Computed values

rev-vdW-DF2 gives (NO)(SO₃F) (space group R3m) an energy of formation of -0.91 eV/atom.
DFT (r2SCAN) predicts that Tb₃CuSiS₇ (space group P6₃) has a largest shear thickness coupling k2 of 12.4 %, a largest clamped film e31f of 1.18 C/m² and a largest harvesting figure of 8.4 GPa.
DFT (r2SCAN) gives SiB₃ (space group Imma) a band gap's slope at 300 K of -0.19 meV/K, a band gap's zero point shift of -158 meV, a band gap's shift at 300 K of -184 meV, a band gap's change from 0 to 300 K of -26 meV and a mean electronic permittivity of 10.30.
PBEsol+DMFT at 600 K with J = 0.38 eV and a fixed double counting, paramagnetic gives Mn₄Co₃ (space group I4/mmm) (j: 0.38, double counting: fixed, bands: pbesol, kelvin: 600) a paramagnet's gap by DMFT of 0.0 eV, a mass enhancement by DMFT of 1.90, an electronic heat capacity coefficient γ by DMFT, per formula unit of 110.2 mJ/(mol K²), a paramagnet's largest lasting local moment along one axis by DMFT of 1.04 μB and a largest instantaneous local moment along one axis by DMFT of 2.09 μB.
DFT (r2SCAN) predicts that V₂FeB₂ (space group P4/mbm) has a field gradient Vzz (B) of 0.05 ×10²¹ V/m², a field gradient's asymmetry (B) of 0.99, a quadrupole coupling size (B) of 0.048 MHz and a highest NQR line (B) of 0.028 MHz.
DFT (r2SCAN) predicts that MgMn₄Ir₂Pt₅ (space group P4/mmm) has an energy of formation of -0.48 eV/atom.
r2SCAN+U gives CoPtO2 (space group R-3m) a mean interband ε2 from 800 to 2500 nm of 9.0.
WC predicts that BaSrMg2Co2Ga4 (space group P4/mmm) (1 + 1 superlattice) (remark: doubtful: it includes the strain energy of another functional's geometry) has an energy of formation of -0.30 eV/atom.
DFT (PBEsol) gives Cs₄Ag₂PAs (space group Amm2) (-1.6% biaxial strain in the (100) plane) a volume of 33.7 Å³/atom.
r2SCAN+rVV10 predicts that SrCuBi₂ (space group P4/nmm) has a resistivity times mean free path along worst axis of 53.0 ×10⁻¹⁶ Ω m².
DFT (r2SCAN) gives BaRu3O9 (space group P21/m) a net moment of 0.00 μB/atom.
r2SCAN+rVV10 with HSE06 band edges gives monolayer InSe on graphite (remark: this method failed a lab check: a barrier's change between two contacts, against spectra) an electron barrier of 0.391 eV and a hole barrier of 2.02 eV.